| formula | symmetry | method | remark | result |
|---|---|---|---|---|
| hexagonal W₆RuC₇ | P6₃/mmc, hexagonal | r2SCAN | - | maximum on-site magnetic moment 0.11 Bohr magnetons; magnetisation μ_0M 0.01 T; magnitude of the spin polarisation P at the Fermi energy 3 % |
| trigonal NaNb₂Te₄ | P3m1, trigonal | r2SCAN+rVV10 | the magnetic order is undecided | maximum on-site magnetic moment 0.13 Bohr magnetons; magnetisation μ_0M 0.02 T; magnitude of the spin polarisation P at the Fermi energy 31 %; ferromagnetic stabilization energy relative to the lowest competing magnetic order 0.0 meV per magnetic atom |
| monoclinic NiTe₂O₅ | C2/c, monoclinic | r2SCAN+U | - | maximum on-site magnetic moment 1.72 Bohr magnetons; magnetisation μ_0M 0.00 T; ferromagnetic stabilization energy relative to the lowest competing magnetic order -4 meV per magnetic atom |
| NiAl6TiO12 | R3 | r2SCAN | the magnetic order is undecided | maximum on-site magnetic moment 1.62 Bohr magnetons; magnetisation μ_0M 0.13 T; ferromagnetic stabilization energy relative to the lowest competing magnetic order 0.0 meV per magnetic atom |
| orthorhombic Ho₃OsO₇ | C222₁, orthorhombic | r2SCAN | 4f moments left out | maximum on-site magnetic moment 1.34 Bohr magnetons; magnetisation μ_0M 0.00 T; ferromagnetic stabilization energy relative to the lowest competing magnetic order -41 meV per magnetic atom |